With optB88-vdW, we obtain for YCuAs in P63/mmc a volume of 19.4 Å³/atom.

With PBEsol, we obtain for Mn5Si in Cmmm (pressure: 6 GPa) a volume of 10.4 Å³/atom.

With PET-OMat-S (machine-learned potential), we obtain for ZnCdMg2O4 in R-3m (pressure: 10 GPa) a volume of 10.1 Å³/atom.

With PBEsol, we obtain for Zr2CSi in P6_3/mmc a volume of 15.8 Å³/atom.